intermetallic Ru4Ni2AlGa5 in I4mm | PBEsol | unit cell volume (24 atoms) 309.1 Å³
Na5Cu4O9 in C2/m | r²SCAN | unit cell volume (36 atoms) 414.7 Å³ | volume per atom 11.52 Å³
intermetallic TiW5Cu2 in P-4m2 | HSE06 | unit cell volume 119.1 Å³ | number of formula units Z 1 | volume per atom 14.89 Å³
GaAlNP in R3m | BLYP+D3(BJ) | unit cell volume (hexagonal axes, 12 atoms) 190.3 Å³ | volume per atom 15.86 Å³
HgSiSe3 in P42/mnm | r2SCAN+rVV10 | unit cell volume (Z = 4) 558.6 Å³
MnCuAl2 in P4/mmm | r²SCAN | unit cell volume 53.12 Å³ | number of formula units Z 1
ZrSiO4 in Cmmm | r²SCAN | unit cell volume (12 atoms) 123.7 Å³
scandium zirconium oxide Sc2ZrO5 in P-1 | r²SCAN | unit cell volume (Z = 4) 375.0 Å³
barium cadmium tin oxide BaCdSn2O6 in R3 | MACE-MPA-0 (machine-learned potential) | unit cell volume (hexagonal axes, Z = 3) 450.5 Å³
K2CdCl2Br2 in I4/mmm | r²SCAN | unit cell volume 444.4 Å³ | number of atoms in the cell 14 | volume per atom 31.74 Å³
elpasolite K2LiFeF6 in Fm-3m | PBE+U | unit cell volume 540.0 Å³ | number of atoms in the cell 40 | volume per atom 13.50 Å³
tantalum niobium nitride Ta3NbN4 in Imm2 | PBEsol | unit cell volume (16 atoms) 170.4 Å³ | volume per atom 10.65 Å³
BiBO3 in R-3c | r2SCAN+D4 | unit cell volume (hexagonal axes) 388.2 Å³ | number of atoms in the cell 30 | volume per atom 12.94 Å³
Pt3Pd2Cu in P-3m1 | LDA | unit cell volume 83.79 Å³ | number of atoms in the cell 6
intermetallic TaPb2 in P6_222 | HSE06 | unit cell volume (Z = 3) 204.4 Å³ | volume per atom 22.71 Å³
intermetallic CaCd3 in Pm-3m | PBEsol | unit cell volume (Z = 1) 94.58 Å³
pyrochlore Y2Ti2O7 in Fd-3m | LDA | unit cell volume (Z = 8) 987.4 Å³
lutetium tantalum nitride LuTaN2 in P6_3/mmc | r²SCAN | unit cell volume (Z = 2) 92.37 Å³
sodium copper telluride NaCu3Te2 in R-3m | r²SCAN | unit cell volume (hexagonal axes) 371.2 Å³ | number of atoms in the cell 18 | volume per atom 20.62 Å³
MgRh6SiP3 in P-6m2 | r²SCAN | unit cell volume 151.4 Å³ | number of atoms in the cell 11
Al3BP4 in R3m | optB88-vdW | unit cell volume (hexagonal axes, Z = 3) 446.8 Å³
CdHgSeTe in R3m | PBE | unit cell volume (hexagonal axes, 12 atoms) 400.0 Å³
silver mercury aluminum sulfide AgHg2AlS4 in I-42m | r²SCAN | unit cell volume (16 atoms) 376.6 Å³ | volume per atom 23.54 Å³
spinel CdCr2Se4 in Fd-3m | r2SCAN+D4 | unit cell volume (56 atoms) 1247 Å³